Simulation summary

formula; symmetry; functional; remark; result
NpS₂; #129; DFT-HSE06; another spin order may be lower; total spin moment 3.78 μB per formula unit
BiCuS₂; #166; DFT-r2SCAN; -; M_tot per f.u. 0.00 μ_B
KPtAuO₄; #62; DFT-r2SCAN; -; net magnetic moment 0.00 μB per formula unit
BeGaSiP3; I-42d; r2SCAN+rVV10; -; net moment per formula unit 0.00 μB
TiTcGa; #107; DFT-r2SCAN; -; magnetic moment per formula unit 0.00 μB
K₂CrO₃; #15; r2SCAN+U; the magnetic order is undecided; net magnetic moment 2.00 μB/formula unit
LaNbS₄; #2; r2SCAN+rVV10; -; total magnetic moment 0.00 μB per formula unit
TiNbTe; #129; r2SCAN+rVV10; -; total magnetic moment 0.00 μB per formula unit
Ba₃Fe₂Sn₇; #65; DFT-r2SCAN; -; total spin moment per formula unit 0.00 μB
Sn₃Ge(PO₄)₄; #4; DFT-r2SCAN; -; magnetic moment 0.00 μB per formula unit
Mn₂VPb₂O₈; #11; PBE+U; another spin order may be lower; net moment per formula unit 6.99 μB
VCrRuGa; #216; DFT-r2SCAN; doubtful; magnetic moment 1.98 μB per formula unit
CaTi(BO₃)₂; #148; DFT-HSE06; -; total magnetic moment 0.00 μB per formula unit
cadmium monoxide; #194; r2SCAN+rVV10; -; magnetic moment per formula unit 0.00 μB
MgMn₂Ge; #63; DFT-r2SCAN; -; total spin moment per formula unit 0.00 μB
Cs₂PdI₆; #139; DFT-PBE; -; net moment 0.00 μB/formula unit
RuPd₂Pt₆; #71; AM05; "doubtful; another spin order may be lower"; total spin moment 1.31 μB/formula unit
Li₂WO₄·H₂O; #13; r2SCAN+rVV10; -; magnetic moment per formula unit 0.00 μB
LiUN2; I41/amd; mBEEF; other calculations of this phase find no net moment; magnetic moment per formula unit 1.0 μB
CoNi₃Si₄; #146; DFT-r2SCAN; -; net moment per formula unit 0.00 μB
ScZr2C; P63/mmc; DFT-r2SCAN; -; magnetic moment 0.00 μB/formula unit
NbI₂Cl₂; #71; rev-vdW-DF2; -; magnetic moment per formula unit 0.00 μB
TiSnO₂F₄; #2; r2SCAN+rVV10; -; net moment 0.00 μB/formula unit
BiU₂ON; #119; DFT-r2SCAN; -; M_tot per f.u. 4.01 μ_B